Cd1 Ni3 [#25] by DFT (PBEsol) -> calculated electronic band gap 0.00 eV
orthorhombic ZrPtGe(001)/hexagonal InN(10-10) by r2SCAN+rVV10 -> d_min (film–substrate) 1.97 Å, interface dipole Δ 0.01 eV
stannite-type Cu2CdSnTe4, vacant copper site by DD-RSH-CAM -> E(0/-) - E_VBM 0.04 eV, E_CBM - E(0/-) 0.82 eV
Mn3 Pd2 Pt3 [#65] by r2SCAN meta-GGA -> spontaneous magnetization 0.42 T, spin polarization at EF -24 %